DFT (r2SCAN) gives Mn2NiCuN [P4/mmm] a states at the Fermi level of 0.35 per eV per atom.
DFT (r2SCAN) gives Pt$_6$CuZn$_{10}$ [P-31m, no. 162] a states at the Fermi level of 0.29 per eV per atom.
r²SCAN+rVV10 gives K$_2$NpZr$_2$S$_6$ [C2/m, no. 12] a states at the Fermi level of 0.39 per eV per atom.
DFT (r2SCAN) gives Pt2InAl [P63/mmc] a colour CIELAB (L*) of 78, a colour CIELAB (a*) of 3, a colour CIELAB (b*) of 1 and a colour CIELAB (C*) of 3.
DFT (r2SCAN) gives Th3Ni3Sn4 [I-43d] an elastic constant (C11) of 150 GPa, an elastic constant (C12) of 76.9 GPa and an elastic constant (C44) of 33.5 GPa.
hybrid DFT (HSE06) predicts that Cs3Ce2PuSe6 [C2/m] has a calculated least direct gap of 2.66 eV.
DFT (r2SCAN) predicts that orthorhombic barium disilicide has an electron Frohlich coupling of 0.712, an electron polaron binding of 14 meV, an electron polaron mass of 0.50 m_e, a hole Frohlich coupling of 0.769, a hole polaron binding of 15 meV and a hole polaron mass of 0.62 m_e.
DFT (r2SCAN) gives Sc4InSiC2 [P-6m2] a density of 4.118 g/cm³, a mean distance to the nearest neighbour of 2.480 Å, a lattice constant a of 3.324 Å, a lattice constant c of 14.61 Å and a mean distance from the Si site to its 12 nearest neighbours of 3.123 Å.
DFT (r2SCAN) gives lead zirconate(001) surface [I4/mcm, no. 140] (ZrO$_2$ termination above PbO, from the bulk band edges) a surface electron affinity of 2.35 eV.
DFT (r2SCAN) predicts that Mg$_3$Pt$_2$Ga [Ibam, no. 72] has a volume of 17.9 Å³/atom.
DFT (r2SCAN) gives SmZn$_5$ [P6/mmm, no. 191] (remark: 4f levels left out) a calculated band gap of 0.00 eV.
r²SCAN+SOC gives electrons in the conduction band of NbSbO$_4$ [Pna2$_1$, no. 33] a Seebeck coefficient at 600 K (doping 1e+18 per cm³) of -799 μV/K, a Seebeck coefficient at 600 K (doping 1e+19 per cm³) of -600 μV/K, a Seebeck coefficient at 600 K (doping 1e+20 per cm³) of -402 μV/K and a Seebeck coefficient at 600 K (doping 1e+21 per cm³) of -205 μV/K.
PET-OMat-S+D3(BJ) (machine-learned potential) predicts that Ga substituting for Ti in Ba3HfTi2O9 [P-3m1] (1 in 6) has a substitution energy of 4.88 eV.
r²SCAN+rVV10 predicts that C$_{14}$H$_{17}$NO$_3$ [P-1, no. 2] has a distance to the next valence band of 0.02 eV.
DFT (r2SCAN) gives Mg2Rh [I4/mmm] a vibrational free energy (50 K) of 39 meV/atom, a vibrational free energy (100 K) of 36 meV/atom, a vibrational free energy (200 K) of 22 meV/atom, a vibrational free energy (298 K) of -3 meV/atom, a vibrational free energy (600 K) of -120 meV/atom and a vibrational free energy (1000 K) of -334 meV/atom.
r²SCAN shifted to the HSE06 gap predicts that alumina [P-31c, no. 163] has an onset of direct absorption at 1 per μm of 7.84 eV, a calculated onset above band gap of 0.10 eV, an onset of direct absorption at 10 per μm of 8.40 eV, a direct absorption at 589 nm of 0.00 per μm and an efficiency of an ideal solar cell 0.5 μm thick by direct absorption of 0.0 %.
r²SCAN+rVV10 predicts that Ti$_2$TeS$_6$ [C2/m, no. 12] (remark: without LO-TO splitting) has a highest zone-center phonon frequency of 365 cm-1.
hybrid DFT (HSE06) gives K$_2$Ti(OH)$_6$ [R-3, no. 148] a calculated band gap of 5.06 eV.
DFT (r2SCAN) gives KLiSeF$_6$ [P312, no. 149] a distance to the next valence band of 2.23 eV.
r²SCAN+U predicts that YFeCrO$_5$ [P2$_1$/c, no. 14] has a bulk modulus of 180 GPa.
DFT (r2SCAN) predicts that V$_4$WS$_8$ [P6$_3$/mmc, no. 194] has a states at Fermi level with spin-orbit coupling of 0.10 per eV per atom and a cohesive energy with spin-orbit coupling of 4.80 eV/atom.
DFT (r2SCAN) gives YMg$_2$Pd [Cmcm, no. 63] an electrons outside the atoms per formula unit of 0.18.
r²SCAN+rVV10 with HSE06 band edges predicts that MoSTe/MoSeS bilayer (remark: this method failed a lab check: barrier for holes) has a hole barrier from the lower sheet into the upper of -1.437 eV.
r²SCAN+rVV10 gives AgTeS$_2$O$_8$ [C2/m, no. 12] an elastic constant (C11) of 39.3 GPa, an elastic constant (C12) of 16.1 GPa, an elastic constant (C13) of 19.0 GPa, an elastic constant (C22) of 124 GPa, an elastic constant (C23) of 48.7 GPa and an elastic constant (C33) of 57.1 GPa.